Computed values

Crystal	Space group	Functional	Calculated E<sub>gap</sub> [eV]
monoclinic Na<sub>3</sub>Li<sub>2</sub>TcO<sub>6</sub>	C2/m, #12	HSE06	2.7